First-principles data

| Formula | Symmetry | Method | Result |
|---|---|---|---|
| CaMn2Sb2 | P-3m1 | r²SCAN | unit-cell volume 132.0 Å³; number of atoms in the cell 5 |
| cubic Al<sub>2</sub>PtIr | Fm-3m, cubic | MACE-MPA-0 (machine-learned potential) | unit-cell volume 226.2 Å³; number of formula units Z 4 |